## Mo1 Ta1 Ti1 W1 [Cmm2, orthorhombic]
r²SCAN results
unit cell volume (Z = 2): 130.7 Å³

## Ge1 Pd2 V1 [I4/mmm, tetragonal]
PBEsol results
remark: not the ground state
unit cell volume (Z = 2): 113.2 Å³
volume per atom: 14.15 Å³

## SnSTe [P3m1]
PBE+D3(BJ) results
unit cell volume: 312.6 Å³
number of atoms in the cell: 12
volume per atom: 26.05 Å³

## Cd1 Te4 Zn3 [P-43m, cubic]
PBE results
unit cell volume: 247.0 Å³
number of formula units Z: 1

## Al1 Co1 Fe6 [R-3m, rhombohedral]
r²SCAN results
unit cell volume (hexagonal axes, Z = 3): 282.5 Å³

## Pd5 Ti2 Zr1 [P4mm, tetragonal]
PBEsol results
unit cell volume (8 atoms): 126.1 Å³

## Li3As (lithium arsenide) [Pm-3m, cubic]
PET-OMAD-S (machine-learned potential) results
unit cell volume: 58.77 Å³
number of formula units Z: 1

## Ga2 Ir3 Ta1 [P4/mmm, tetragonal]
r²SCAN results
unit cell volume: 86.64 Å³
number of atoms in the cell: 6
volume per atom: 14.44 Å³

## Hf2 S6 Ti1 [C2/m, monoclinic]
PBE+D3(BJ) results
unit cell volume: 367.0 Å³
number of atoms in the cell: 18
volume per atom: 20.39 Å³

## K3P (potassium phosphide) [P63/mmc, hexagonal]
LDA results
unit cell volume: 252.1 Å³
number of formula units Z: 2

## monoclinic FeAsO4 [P21/c]
r²SCAN+rVV10 results
unit cell volume: 295.2 Å³
number of formula units Z: 4

## Cl2 Mg4 N1 Sb1 [I-4m2, tetragonal]
PET-OMAD-S (machine-learned potential) results
unit cell volume (Z = 2): 309.4 Å³

## Ca1 Cl8 H32 Mn1 N16 Zn2 [P2/m, monoclinic]
r²SCAN+rVV10 results
unit cell volume (Z = 1): 583.2 Å³

## Ge1 Pb2 Si5 [Cmm2, orthorhombic]
PBE results
unit cell volume: 406.6 Å³
number of formula units Z: 2

## A15 vanadium-gallium
MACE-MPA-0 (machine-learned potential) results
unit cell volume: 109.3 Å³
number of atoms in the cell: 8
volume per atom: 13.66 Å³

## Co5 Fe1 Sc2 Si2 [P4/mbm, tetragonal]
r²SCAN results
unit cell volume: 261.0 Å³
number of formula units Z: 2
volume per atom: 13.05 Å³